## strontium zirconium fluoride SrZrF$_{6}$ (No. 67), zirconium on the strontium site (Zr$_{\mathrm{Sr}}$)
DFT-HSE06 results
remark: further charges may be stable
transition level above valence band (+2/+1): 6.33 eV
transition level below conduction band (+2/+1): 2.39 eV
transition level above valence band (+1/0): 7.22 eV
transition level below conduction band (+1/0): 1.50 eV

## strontium zinc oxide SrZn$_{2}$O$_{3}$ (No. 71), aluminum replacing zinc (Al$_{\mathrm{Zn}}$)
r2SCAN with HSE06 band edges results
remark: further charges may be stable
transition level above valence band (+1/0): 2.97 eV
transition level below conduction band (+1/0): 0.01 eV

## CdZnTe2 (R3m), interstitial H
r2SCAN+rVV10 with HSE06 band edges results
transition level above valence band (+1/-1): 0.87 eV
transition level below conduction band (+1/-1): 0.82 eV

## rhombohedral Bi$_{2}$Te$_{3}$ (No. 166), antimony replacing tellurium (Sb$_{\mathrm{Te}}$), 6c site (0, 0, 0.21)
r2SCAN+rVV10 with HSE06 band edges results
transition level above valence band (0/-1): 0.00 eV
transition level below conduction band (0/-1): 0.85 eV

## SrCu2GeSe4 (Ama2), interstitial H
r2SCAN with HSE06 band edges results
transition level above valence band (+1/-1): 0.86 eV
transition level below conduction band (+1/-1): 0.84 eV

## ZnMgTeSe (No. 160), zinc monovacancy (V$_{\mathrm{Zn}}$)
DD-RSH-CAM results
transition level above valence band (+2/0): 0.57 eV
transition level below conduction band (+2/0): 2.55 eV
transition level above valence band (0/-1): 0.68 eV
transition level below conduction band (0/-1): 2.43 eV
transition level above valence band (-1/-2): 1.26 eV
transition level below conduction band (-1/-2): 1.86 eV

## gallium aluminum antimonide Ga$_{3}$AlSb$_{4}$ (No. 215), gallium self-interstitial (Ga$_{\mathrm{i}}$)
r2SCAN+rVV10 with HSE06 band edges results
remark: further charges may be stable
transition level above valence band (+1/0): 1.05 eV
transition level below conduction band (+1/0): 0.01 eV

## rubidium sodium holmium fluoride Rb$_{2}$NaHoF$_{6}$ (No. 87), sodium on the rubidium site (Na$_{\mathrm{Rb}}$)
DFT-HSE06 results
remark: 4f levels left out
transition level above valence band (+1/0): 0.72 eV
transition level below conduction band (+1/0): 8.17 eV
transition level above valence band (0/-1): 8.64 eV
transition level below conduction band (0/-1): 0.25 eV

## alpha-Si3N4 (P31c), interstitial Cr
r2SCAN with HSE06 band edges results
remark: further charges may be stable
transition level above valence band (-2/-3): 5.58 eV
transition level below conduction band (-2/-3): 0.55 eV

## V2O5 (C2/m), Ni on V's site
r2SCAN+rVV10 with HSE06 band edges results
remark: further charges may be stable
transition level above valence band (+3/+2): 0.49 eV
transition level below conduction band (+3/+2): 2.64 eV
transition level above valence band (+2/-1): 1.97 eV
transition level below conduction band (+2/-1): 1.17 eV
transition level above valence band (-1/-2): 2.74 eV
transition level below conduction band (-1/-2): 0.40 eV

## Zn$_{2}$SeS (No. 160), hydrogen interstitial (H$_{\mathrm{i}}$)
r2SCAN with HSE06 band edges results
transition level above valence band (+1/-1): 1.66 eV
transition level below conduction band (+1/-1): 0.95 eV

## magnesium oxide MgO (No. 225), aluminum-gallium pair (Al$_{\mathrm{Mg}}$–Ga$_{\mathrm{Mg}}$)
DFT-r2SCAN results
transition level above valence band (+2/0): 4.51 eV

## barium zinc niobium oxide Ba$_{3}$ZnNb$_{2}$O$_{9}$ (No. 164), tungsten replacing niobium (W$_{\mathrm{Nb}}$)
DFT-HSE06 results
remark: further charges may be stable
transition level above valence band (+1/0): 3.74 eV
transition level below conduction band (+1/0): 0.61 eV

## lanthanum palladium oxide La$_{2}$Pd$_{2}$O$_{5}$ (No. 84), magnesium replacing lanthanum (Mg$_{\mathrm{La}}$)
r2SCAN with HSE06 band edges results
remark: further charges may be stable
transition level above valence band (0/-1): 0.51 eV
transition level below conduction band (0/-1): 2.36 eV

## barium silver gold oxide Ba$_{4}$AgAuO$_{6}$ (No. 63), barium on the gold site (Ba$_{\mathrm{Au}}$)
r2SCAN with HSE06 band edges results
remark: further charges may be stable
transition level above valence band (0/-1): 1.09 eV
transition level below conduction band (0/-1): 1.97 eV

## magnesium zinc selenide MgZnSe$_{2}$ (No. 122), selenium monovacancy (V$_{\mathrm{Se}}$)
r2SCAN+rVV10 with HSE06 band edges results
transition level above valence band (+2/0): 1.56 eV
transition level below conduction band (+2/0): 1.50 eV
transition level above valence band (0/-1): 2.86 eV
transition level below conduction band (0/-1): 0.20 eV

## NaPO$_{3}$ (No. 2), carbon replacing oxygen (C$_{\mathrm{O}}$), Wyckoff site 2i, x = 0.13, y = 0.91, z = 0.24
DFT-HSE06 results
remark: further charges may be stable
transition level above valence band (+2/0): 2.45 eV
transition level below conduction band (+2/0): 4.76 eV
transition level above valence band (0/-1): 3.76 eV
transition level below conduction band (0/-1): 3.44 eV
transition level above valence band (-1/-2): 5.54 eV
transition level below conduction band (-1/-2): 1.66 eV

## Ca2TiO4 (Pnma), Nb on Ti's site
DFT-HSE06 results
transition level above valence band (+1/0): 4.71 eV
transition level below conduction band (+1/0): 1.12 eV
transition level above valence band (0/-1): 5.77 eV
transition level below conduction band (0/-1): 0.06 eV

## La3AgSiS7 (P63), Al on Si's site
r2SCAN with HSE06 band edges results
transition level above valence band (+1/-1): 0.25 eV
transition level below conduction band (+1/-1): 2.55 eV

## AgZn3GaS5 (P1), Si on Ga's site, site 1a at 0.51 0.73 0.2
DFT-HSE06 results
transition level above valence band (+1/0): 2.82 eV
transition level below conduction band (+1/0): 0.04 eV

## sodium silicide NaSi (No. 15), phosphorus replacing silicon (P$_{\mathrm{Si}}$), crystallographic site 8f, atomic coordinates (0.06, 0.2, 0.69)
r2SCAN with HSE06 band edges results
transition level above valence band (+1/0): 1.07 eV
transition level below conduction band (+1/0): 0.60 eV

## BaGe$_{2}$P$_{2}$ (No. 105), selenium replacing phosphorus (Se$_{\mathrm{P}}$)
r2SCAN with HSE06 band edges results
transition level above valence band (+1/0): 1.24 eV
transition level below conduction band (+1/0): 0.01 eV

## zinc-blende SiGe (F-43m), B on Ge's site next to a vacancy of Ge, an ordered alloy
DFT-r2SCAN results
remark: B_Ge–v_Ge(-2) can rearrange into a lower defect; B_Ge–v_Ge(-3) can rearrange into a lower defect; at or just beyond a band edge in HSE06
transition level above valence band (-2/-3): 0.89 eV

## hafnium zirconium oxide HfZrO$_{4}$ (No. 7), lanthanum-scandium pair (La$_{\mathrm{Zr}}$–Sc$_{\mathrm{Hf}}$), ordered alloy
PBE0 results
transition level above valence band (0/-2): 1.66 eV